We ran r2SCAN on Cu₂O₅Tm₂ (No. 33) and found that its CV at 50 K is 35.1 J/(mol K), its CV at 100 K is 81.9 J/(mol K), its CV at 200 K is 148.5 J/(mol K), its CV at 298 K is 180.9 J/(mol K), its CV at 600 K is 211.5 J/(mol K) and its CV at 1000 K is 219.6 J/(mol K).